DFT-r2SCAN predicts that La₄Ag₂ZnAl (R3̄m) has a density of states at the Fermi level of 0.93 per eV per atom.

DFT-r2SCAN gives Ba4Zn3In (I4/mmm) a density of states at the Fermi level of 0.72 per eV per atom.

r2SCAN+rVV10 gives lanthanum diselenide (LaSe₂) (P4/nmm) a density of states at the Fermi level of 0.15 per eV per atom.

DFT-r2SCAN predicts that Rh2PdZn4 (I4/mmm) has a density of states at the Fermi level of 0.15 per eV per atom.

DFT-r2SCAN predicts that Ca₂Ir₂Sn (C2/c) has a density of states at the Fermi level of 0.18 per eV per atom.

DFT-r2SCAN predicts that Ce₂PuN₂Te₂ (C2/m) has a density of states at the Fermi level of 0.52 per eV per atom.

DFT-r2SCAN predicts that Mg₂RhAu₄ (I4/mmm) has a density of states at the Fermi level of 0.33 per eV per atom.

DFT-r2SCAN gives Sc₅RhPt₂ (Pbam) a density of states at the Fermi level of 0.71 per eV per atom.